Formula	Functional	Remark	Result
GaAs (001) covered by AuGa₂	r2SCAN with HSE06 band edges	this method failed a lab check: a barrier's change between two contacts on one III–V crystal; this method failed a lab check: a barrier's change between two nitrides or other such compounds on Si or Ge	electron barrier 0.85 eV; hole barrier 0.37 eV
film of hexagonal Hf₃Al₃C₅ (0001) on orthorhombic SrZnO₂ (100), coincidence cell 2	r2SCAN+rVV10 with HSE06 band edges	this method failed a lab check: a barrier's change between two metals on one substrate	electron barrier 1.84 eV; hole barrier 2.02 eV
Pnma Ni2Ge(001) on Pna21 MgGeN2(010)	r2SCAN+rVV10 with HSE06 band edges	this method failed a lab check: a barrier's change between two metals on one substrate	electron barrier 1.87 eV; hole barrier 2.30 eV
Pm-3m LiTl(110) on R3m GeTe(11-20)	r2SCAN+rVV10 with HSE06 band edges	this method failed a lab check: a barrier's change between two metals on one substrate	electron barrier 0.45 eV
Fe2B on α-Ga2O3(0001)	r2SCAN with HSE06 band edges	this method failed its lab check	electron barrier 0.38 eV; hole barrier 4.24 eV
amorphous Ho2O3 on Ge7Sn	r2SCAN with hybrid band edges	a learned potential made the glass; this method failed its lab check; 4f levels left out	electron barrier 2.734 eV; hole barrier 2.49 eV
amorphous Zr0.8Ta0.2O2.1 on monolayer WS2	r2SCAN with hybrid band edges	a learned potential made the glass; this method failed its lab check	electron barrier 1.223 eV; hole barrier 2.236 eV
film of NaCl-type InTe (110) on monoclinic Ba₂TiO₄ (101̄)	r2SCAN+rVV10 with HSE06 band edges	this method failed a lab check: a barrier's change between two metals on one substrate	electron barrier 2.53 eV; hole barrier 3.24 eV
Mo on c-BN(001)	r2SCAN with HSE06 band edges	this method failed its lab check	electron barrier 3.36 eV; hole barrier 2.43 eV
film of D0a Cu₃Al (001) on trigonal MgBr₂ (0001), coincidence cell 2	r2SCAN+rVV10 with HSE06 band edges	this method failed a lab check: a barrier's change between two metals on one substrate	electron barrier 1.86 eV; hole barrier 3.60 eV
amorphous Sc0.8Zr0.2O1.6 on GaN	r2SCAN with hybrid band edges	a learned potential made the glass; this method failed a lab check: barrier for electrons	electron barrier 1.446 eV
AlGaAs₂ (001) covered by Ta	r2SCAN with HSE06 band edges	this method failed a lab check: a barrier's change between two contacts on one III–V crystal; this method failed a lab check: a barrier's change between two nitrides or other such compounds on Si or Ge	electron barrier 0.881 eV; hole barrier 0.858 eV